DFT results

Compound	Symmetry	Case	Functional	Remark	Result
Mg2VP3N8	R3	-	r²SCAN	-	formation energy -0.88 eV per atom
InGeS3	P-31m	sulfur-site fluorine (F_{S})	r2SCAN+rVV10 with HSE06 band edges	-	transition level above valence band (+1/0) 1.01 eV; transition level below conduction band (+1/0) 0.90 eV; transition level above valence band (0/-1) 1.01 eV; transition level below conduction band (0/-1) 0.90 eV
Fm-3m MgO(100) on F-43m ScNiSb(110)	-	-	r2SCAN+rVV10 with HSE06 band edges	-	valence offset (film less substrate) -4.11 eV; conduction offset (film less substrate) 2.23 eV
CeTl5Se4	C2/m	-	r2SCAN+rVV10	-	electrons per atom (filled shells, Tl 6s) 1.7; band centre from the Fermi level (filled shells, Tl 6s) -5.66 eV; electrons per atom (filled shells, Tl 6p) 1.1; electrons per atom (filled shells, Ce 5d) 1.8; electrons per atom (filled shells, Ce 4f) 1.2; band centre from the Fermi level (filled shells, Ce 4f) -0.34 eV
Cu2BeGeS4	I-42m	-	r2SCAN shifted to the HSE06 gap	-	theoretical onset above band gap 0.12 eV; onset of direct absorption at 10 per μm 2.75 eV; direct absorption at 589 nm 3.6 per μm; efficiency of an ideal solar cell 0.5 μm thick by direct absorption 25.9 %
Au4MgBa2Si3	P-4m2	neutral nitrogen interstitial defect (N_{i}), supercell size: 40 atoms, reference: pure elements	optB88-vdW	doubtful: it includes the strain energy of another functional's geometry	formation energy 0.03 eV
Mo4Sc2Si5	Ibam	-	r²SCAN	-	elastic constant (C44) 104 GPa; elastic constant (C55) 91.0 GPa; elastic constant (C66) 134 GPa
AgNb3	Cmmm	-	r²SCAN	-	formation energy 0.07 eV per atom
gadolinium aluminum garnet (Al5Gd3O12)	-	-	PBEsol, at the ground state's structure	-	estimated depth of Ce³⁺'s 5d level below the conduction band 0.57 eV
Pt5Ti3	P4/mmm	-	GGA-PBEsol	-	formation energy -0.90 eV per atom
MnZnY2O6	C2/m	spin-polarized, FM	mTASK	-	largest spin moment on one atom 3.119 μB
NiTi3Te6	R-3	-	r²SCAN	-	density 6.629 g/cm³; mean distance to the nearest neighbour 2.711 Å; lattice constant a 6.629 Å; lattice constant c 19.11 Å; mean distance from the Ni site to its 6 nearest neighbours 2.685 Å